Computed values

Crystal & Space group & Case & Method & Remark & Result \\
\hline
melt-quenched amorphous 21.2Ga$_{2}$O$_{3}$–40SnO$_{2}$–38.8ZnO (mol%) & - & - & r²SCAN+rVV10 & a learned potential made the glass & harmonic heat capacity at 100 K 0.191 kJ/(kg K); harmonic heat capacity at 150 K 0.280 kJ/(kg K); harmonic heat capacity at 200 K 0.349 kJ/(kg K); harmonic heat capacity at 250 K 0.401 kJ/(kg K); harmonic heat capacity at 300 K 0.439 kJ/(kg K); harmonic heat capacity at 400 K 0.488 kJ/(kg K) \\
Sn$_{3}$SSe$_{3}$Te$_{2}$ & P3m1, no. 156 & on the lattice of Pt3SSe3Te2 & HSE12s+SOC & - & density of states within about 0.2 eV of the Fermi energy 0.187 states/eV per atom \\
NaNi(SO$_{4}$)F & C2/c, no. 15 & - & r²SCAN+U shifted to the HSE06 gap & - & n$_{∞}$ 1.61; ε$_{inf}$ 2.60; 589 nm refractive index 1.63; Δn(λ → ∞) 0.020; 589 nm birefringence 0.022; V$_{d}$ 67 \\
Ta2Nb3B6 & Cmmm & - & r2SCAN & - & V$_{zz}$ at the Ta nucleus 4.41 ×10²¹ V/m²; (V$_{xx}$ − V$_{yy}$)/V$_{zz}$ at the Ta site 0.50; size of the Ta NMR quadrupolar coupling C$_{Q}$ 338 MHz; max. NQR freq. (Ta) 70.6 MHz \\
KMnAs & P4/nmm & - & r²SCAN+rVV10 & - & vibrational free energy F$_{vib}$ at T = 50 K 26 meV atom⁻¹; vibrational free energy F$_{vib}$ at T = 100 K 22 meV atom⁻¹; vibrational free energy F$_{vib}$ at T = 200 K 1 meV atom⁻¹; vibrational free energy F$_{vib}$ at T = 298 K -31 meV atom⁻¹; vibrational free energy F$_{vib}$ at T = 600 K -173 meV atom⁻¹; vibrational free energy F$_{vib}$ at T = 1000 K -422 meV atom⁻¹ \\
La$_{2}$Rh$_{4}$Ge$_{3}$Si & P$\bar{4}$m2, no. 115 & - & r2SCAN & - & electron occupation of the 4s subshell per germanium atom 1.4; E$_{F}$-referenced center of mass of the occupied Ge 4s partial DOS -9.18 eV; electron occupation of the 4p subshell per germanium atom 2.7; E$_{F}$-referenced center of mass of the occupied Ge 4p partial DOS -3.44 eV; electron occupation of the 3p subshell per silicon atom 2.7; E$_{F}$-referenced center of mass of the occupied Si 3p partial DOS -3.37 eV \\
BaNb$_{4}$O$_{6}$ & P4/mmm, no. 123 & - & r2SCAN & - & axial strain ε$_{a}$ (%) at a volume strain of 1% 0.28; percentage change in lattice constant c for a volume change of 1% 0.45 \\
MgPt$_{2}$Zn$_{5}$ & Immm, no. 71 & - & r2SCAN & - & V$_{zz}$ at the Mg nucleus 3.98 ×10²¹ V/m²; (V$_{xx}$ − V$_{yy}$)/V$_{zz}$ at the Mg site 0.49; size of the Mg NMR quadrupolar coupling C$_{Q}$ 19.1 MHz; max. NQR freq. (Mg) 5.50 MHz \\